Calculated properties

Mo$_{5}$Ta$_{3}$ in #123 | DFT-HSE06 | unit-cell volume 130.0 Å³ | number of atoms in the cell 8
Ti$_{4}$C$_{2}$PSe in #187 | DFT-r2SCAN | unit-cell volume (Z = 1) 104.0 Å³